First-principles data

compound  functional  remark  electron barrier from the lower sheet into the upper [eV]
Bi2Te2Se/PtSeTe bilayer  r2SCAN+rVV10 with HSE06 band edges  unreliable, as it has next to no gap  -1.17
PtSeS/W0.75Mo0.25Te2 bilayer  r2SCAN+rVV10 with HSE06 band edges  -  -0.847
MoSe2/PtSTe bilayer  r2SCAN+rVV10 with HSE06 band edges  -  -0.0318
ZrS2/HfNBr bilayer  r2SCAN+rVV10 with HSE06 band edges  -  -1.01